BaPtBiSb [Cmcm] by r2SCAN+rVV10 → reflectance (450 nm) 41 %, reflectance (550 nm) 44 %, reflectance (633 nm) 49 %, reflectance (650 nm) 49 %